Computed values

potassium copper uranium telluride (KCuUTe3) [Cmcm, #63]
functional: r²SCAN+rVV10
maximum spin moment within an atomic sphere: 2.18 Bohr magnetons
energy of the lowest competing magnetic order relative to the lowest altermagnetic order: -9.7 meV per magnetic atom

alpha-CrF4 [P42/mnm]
functional: r²SCAN+U+rVV10
TMF: 56 K
Curie–Weiss θ: -51 K
magnon bandwidth: 15 meV
maximum magnon propagation speed: 7.3 km s⁻¹
minimum magnon velocity v_min: 0.43 km s⁻¹
experimental value: CrF4 (amorphous): Curie-Weiss temperature -70 K

AgPdSn2F11 [C2/m]
functional: r²SCAN
cell volume per atom: 15.0 Å^3/atom

BaNi5InP2 [P4/mmm]
functional: r²SCAN
L*: 76
CIELAB a* (+ red, − green): -1
color parameter b*: 7
C*ab: 7

indium aluminum phosphide (In5Al3P8) [Cm, #8]
functional: HSE06
lowest optical phonon frequency at Γ (imaginary shown as negative): 51.50 cm⁻¹

C10H20N2O8 [Pc]
functional: r²SCAN+rVV10
convex hull distance ΔE_hull: 127 meV atom⁻¹
E_coh: 4.48 eV/atom
crystal density: 1.57 g/cm3

Ba3Pb2(BO3)3Br [C2221, #20]
functional: r²SCAN
conduction-band Fröhlich electron–phonon coupling constant: 6.53
dimensionless Fröhlich hole–phonon coupling constant: 4.74
polaron binding energy for holes: 187 meV
polaronic hole mass: 4.4 m0
⟨ħω_LO⟩: 37 meV

film of Sr3P2O8 (0001) on LaGaO3 (110)
functional: r²SCAN+rVV10 with HSE06 band edges
VBM of Sr3P2O8 relative to LaGaO3: 0.15 eV
CBM of Sr3P2O8 relative to LaGaO3: 2.18 eV

Fe5Si2B [I4/mcm, #140], (100) face
functional: r²SCAN
work function: 4.64 eV

LaIr4Zn8 intermetallic [I4/mmm, #139]
functional: r²SCAN
reflectance dip wavelength: 510 nm
minimum reflectance of the dip: 40 %

YPd2Zn5 intermetallic [Immm, #71]
functional: r²SCAN
unscreened plasma frequency: 5.45 eV
root-mean-square Fermi velocity: 7.25 ×10⁵ m/s
λ × ρ0: 12.5 ×10⁻¹⁶ Ω m²
lowest Drude plasma frequency: 4.71 eV
largest principal value of ωp: 5.95 eV
best-axis ρλ: 10.5 ×10⁻¹⁶ Ω m²

TlYIn2O6 [R3]
functional: r²SCAN
convex hull distance ΔE_hull: 41 meV atom⁻¹
E_coh: 4.85 eV/atom
crystal density: 7.59 g/cm3
ΔHf (incl. SOC): -2.037 eV/atom